According to r2SCAN with HSE06 band edges, O vacancy in Lu2SiO5 in P21/c (site 4e at 0.4 0.7 0.5) (remark: further charges may be stable) has a transition level above valence band (+2/0) of 3.39 eV and a transition level below conduction band (+2/0) of 2.95 eV.